Calculated properties

Calculations on cobalt pyroarsenate (Co2As2O7) (P-1) with HSE06 hybrid DFT yield a calculated band gap of 3.44 eV.
Calculations on CoFe2Ge (F-43m) with DFT (PBEsol) yield a density of states within about 0.4 eV of the Fermi level of 0.648 states/eV per atom, a spin polarisation near the Fermi level of -3.07 % and a largest spin moment on one atom of 2.620 μB.
Calculations on Mg_Sn in α-tin monoxide (growth conditions most conducive to defect formation) with r2SCAN+rVV10 with HSE06 band edges yield a formation energy with Fermi level at valence band top (charge 0) of 0.94 eV.
With r2SCAN+U, we obtain for F8Mn3Zn (C222) (temp. 300 K) a lattice thermal conductivity (a) of 3.0 W/(m K), a lattice thermal conductivity (b) of 3.3 W/(m K) and a lattice thermal conductivity (c) of 2.8 W/(m K).